* Cu3Sn2Sb (space group P4/mmm): r²SCAN (remark: doubtful) length of lattice vector c 11.31 Å
* TiN (space group P63/mmc): isotropic Eliashberg theory in r2SCAN T_c (isotropic Migdal–Eliashberg) 1.9 K [experimental value: TiN (fcc, Fm-3m): superconducting temperature 4.8 K]
* Mg2Pd6BAs (space group P-1): r²SCAN interband ε_2 at 0.5 eV 51, interband ε_2 at 0.75 eV 41, interband ε_2 at 1 eV 32, interband ε_2 at 1.25 eV 25, interband ε_2 at 1.5 eV 23, interband ε_2 at 2 eV 18
* Zr6RhNi (space group Pm-3), lattice fixed to that of Nb6RhNi: r²SCAN average nearest-neighbor distance 2.595 Å, average distance from the Zr site to its 14 nearest neighbors 2.970 Å
* TiGeSi (space group Cmcm): r²SCAN bulk modulus B 124 GPa
* Ta2MoFe (space group Fm-3m): r²SCAN shear modulus of elasticity 108 GPa, elastic modulus 278 GPa, Poisson ratio (ν) 0.29, density ρ 13.8 g/cm³, B 220 GPa, universal anisotropy index A^U 0.24
* Nb3B2S (space group P63/mmc): r²SCAN magnitude of the S quadrupole coupling constant 3.34 MHz, highest ν_NQR(S) 1.67 MHz
* Mg5Bi (space group R32): r²SCAN plasma energy 5.85 eV, Fermi-surface rms average of v_F 7.91 ×10⁵ m/s, product of electrical resistivity ρ and carrier mean free path λ 12.4 ×10⁻¹⁶ Ω m², minimum unscreened plasma frequency 5.67 eV, largest intraband plasma frequency 6.19 eV, ρλ product along the best axis 11.6 ×10⁻¹⁶ Ω m²
* AgMnSbO4F2 (space group P-1): r2SCAN+U+rVV10 theoretical E_gap 0.00 eV
* Na2SrSe2 (space group P-3m1): GGA-PBEsol static dielectric constant ε_0 9.3
* Tl2HgCl3F (space group Immm): r²SCAN r2SCAN band gap without spin-orbit coupling 1.90 eV
* fluorite-type NbH2 (space group Fm-3m): r²SCAN lightness (L*) 74, a* coordinate in CIELAB color space 2, b* value -6, chroma C* 6
* Ba2In4Sn3Ge (space group P-4m2): r²SCAN PDOS(E_F) of barium 5d orbitals per eV per atom of Ba 0.25, PDOS(E_F) of indium 5s orbitals per eV per atom of In 0.096, PDOS(E_F) of indium 5p orbitals per eV per atom of In 0.22, PDOS(E_F) of tin 5s orbitals per eV per atom of Sn 0.047, PDOS(E_F) of tin 5p orbitals per eV per atom of Sn 0.24, PDOS(E_F) of germanium 4s orbitals per eV per atom of Ge 0.052
* BaPdTe (space group P-6m2): r2SCAN+rVV10 ratio of bulk modulus to shear modulus 2.04, speed of longitudinal sound waves 3.66 km/s, shear wave velocity 2.00 km/s, Debye velocity 2.23 km/s, characteristic Debye temperature Θ 216 K, minimum lattice thermal conductivity 0.45 W/(m K)
* Ba2MgBi2 (space group Cmc2_1), 600 K: r2SCAN+rVV10 50% thermal conductivity accumulation frequency 27 1/cm, 90% thermal conductivity accumulation frequency 65 1/cm
* Ge2P2S6 (space group Pc), Se on S's site, site 2a at 0.2 0.07 0.34, in the growth that favours it most: r2SCAN+rVV10 with HSE06 band edges (remark: further charges may be stable) defect formation energy E^f for a mid-gap Fermi level 0.06 eV